Computed values

According to DFT (r2SCAN), Hf₂NiS₄ in No. 227 has a DOS at the Fermi level of 0.21 per eV per atom.